formula & case & functional & remark & self-trapping energy E$_{ST}$ [eV] \\
\hline
cubic diamond (C) & small electron polaron & r2SCAN & no self-trapped carrier was found & 0.00 \\